First-principles data

Task: estimate the r²SCAN+rVV10 result for NaLiNbBr6 (space group P-31c).
Answer: Nv at 300 K 4.7e+19 cm^-3, separation of the two highest valence bands in the VBM spin channel 0.01 eV and ΔE to VB top of opposite spin 1.76 eV